When BaLa2Pt in R-3m is calculated with PBEsol, the cell volume (hexagonal axes, Z = 3) is 463.8 Å³.

We ran r2SCAN on Ti3C in C2/m and found that its cell volume V (Z = 4) is 232.3 Å³ and its volume per atom is 14.52 Å³.

When BaMnTaO5 in C2/m is calculated with r²SCAN+U, the cell volume is 1626 Å³, the number of formula units Z is 16 and the volume per atom is 12.70 Å³.

When InGaAsBi in I212121 is calculated with PET-OMAD-S (machine-learned potential), the unit-cell volume is 475.8 Å³ and the number of atoms in the cell is 16.

When Hf3Ni3Sb4 in I-43d is calculated with r²SCAN+rVV10, the unit cell volume is 732.0 Å³ and the number of formula units Z is 4.

We ran MACE-MPA-0 (machine-learned potential) on Mg4Pd3AuAl2 in C2 and found that its unit cell volume is 361.3 Å³ and its number of formula units Z is 2.

When CoSI in F-43m is calculated with r²SCAN+rVV10, the cell volume V (Z = 16) is 1071 Å³ and the volume per atom is 22.32 Å³.

When Al3BN4 in R3m is calculated with PBEsol, the unit cell volume (hexagonal axes, Z = 3) is 224.8 Å³.

When Y4ZnGe3 in P4/mmm is calculated with PET-OMat-S (machine-learned potential), the unit cell volume is 181.8 Å³, the number of atoms in the cell is 8 and the volume per atom is 22.73 Å³.

When CdInScO4 in R3m is calculated with SevenNet-l3i5 (machine-learned potential), the conventional cell volume (hexagonal axes) is 298.8 Å³ and the number of formula units Z is 3.

We ran r2SCAN on Hf2Au in I4/mmm and found that its volume of the unit cell (Z = 2) is 121.8 Å³ and its volume per atom is 20.30 Å³.

When Al7InSb7As in Cm is calculated with PBEsol, the unit-cell volume (32 atoms) is 930.1 Å³ and the volume per atom is 29.06 Å³.

We ran PBE on NbCrCN in P3m1 and found that its unit cell volume (Z = 1) is 38.93 Å³.

When Sc3BiO in Pm-3m is calculated with r²SCAN+rVV10, the unit-cell volume (5 atoms) is 89.95 Å³.

We ran r2SCAN on ScGe in Pnma and found that its volume of the unit cell is 152.3 Å³ and its number of formula units Z is 4.

When α-cristobalite GeO2 in P41212 is calculated with PBE, the unit cell volume (12 atoms) is 189.4 Å³.